Simulation summary

## Ta<sub>4</sub>Nb<sub>4</sub>W (space group I4/mmm)
r²SCAN results
permittivity at 633 nm (ε1): -1.7
permittivity at 633 nm (ε2): 15

## LaAgInGa2 (space group Imm2)
PBEsol+D3 results
density of states within about 0.2 eV of the Fermi level: 0.266 states/eV per atom